[OFR2] MnCoPtAl in F-43m: net moment = 5.0 μB per formula unit
[B3LYP] Gd5Si3 in P63/mcm: total magnetic moment = 37.87 μB/formula unit
[DFT (PBEsol)] MgFe4Sn6 in I-42m (remark: other calculations of this phase find no net moment): net moment per formula unit = 1.99 μB
[r2SCAN+U+rVV10] CsTl2MoBr6 in P21/c: total spin moment = 3.0 μB/formula unit
[r2SCAN meta-GGA] Y4Ni3Ir in Pmm2: total magnetic moment per formula unit = 0.00 μB
[DFT-LDA] chromium(III) selenide in R-3: net moment = 0.00 μB per formula unit
[r2SCAN+rVV10] Na2Sn3Br8 in C2/m: net magnetic moment per formula unit = 0.00 μB
[r2SCAN meta-GGA] P2Te2O9 in Cc: total magnetic moment = 0.00 μB per formula unit
[r2SCAN+rVV10] Rb2NaGdCl6 in P4/mnc (remark: the magnetic order is undecided): net moment per formula unit = 7.0 μB
[PBE0] CaPoO3 in R-3: magnetic moment per formula unit = 0.00 μB
[r2SCAN meta-GGA] RbBiF4 in P21/m: net magnetic moment = 0.00 μB/formula unit
[DFT (PBEsol)] BaCoAuP in P4/nmm: total spin moment per formula unit = 0.39 μB
[BLYP] Co2NiGaN in P4/mmm: total magnetic moment = 1.80 μB/formula unit
[DFT (PBE)] AgBi3Te2S3 in P3m1: total spin moment = 0.00 μB/formula unit
[r2SCAN+rVV10] yttrium fluorosulfide in P213: net magnetic moment = 0.00 μB/formula unit
[r2SCAN+U] ZrW3O8 in Pm-3m: total magnetic moment per formula unit = 6.0 μB
[r2SCAN+rVV10] BeZnGe2As4 in I-4: total spin moment = 0.00 μB/formula unit
[DFT (PBE)] barium bromate in C2/c: magnetic moment per formula unit = 0.00 μB
[DFT (PBEsol)] Zr3CdC in Pm-3m: total magnetic moment per formula unit = 0.00 μB
[vdW-DF-cx] Ac2NI3 in C2/m: net magnetic moment = 0.00 μB/formula unit
[r2SCAN+U+rVV10] BiTiSiO5 in P212121 (remark: the magnetic order is undecided): magnetic moment per formula unit = 1.00 μB
[AM05] LiMnBr4 in I-4: total magnetic moment per formula unit = 0.00 μB
[HSEsol] MnFe2CoNi2 in P4mm (remark: another spin order may be lower): net magnetic moment = 12.68 μB/formula unit
[r2SCAN+U] CaFe3O6 in R-3: magnetic moment per formula unit = 1.0 μB